DFT results

Q: What does r2SCAN meta-GGA give for monoclinic NiRh$_3$O$_6$ [P2/m]?
A: The maximum on-site magnetic moment is 1.45 μ_B, the net magnetization is 0.16 T, the abs(P(E$_F$)) is 46 % and the energy of the lowest non-ferromagnetic order relative to the ferromagnetic state is 5 meV per magnetic atom.

Q: What does r2SCAN meta-GGA give for tetragonal Fe$_5$Ir$_7$ [I$\bar{4}$m2]?
A: The maximum on-site magnetic moment is 3.11 μ_B, the net magnetization is 0.00 T, the abs(P(E$_F$)) is 0.00 % and the energy of the lowest non-ferromagnetic order relative to the ferromagnetic state is -12 meV per magnetic atom.